Computed values

| crystal | symmetry | theory | total spin moment per formula unit [μB] |
|---|---|---|---|
| BiPd2 | P6_3/mmc | r²SCAN+rVV10 | 0.00 |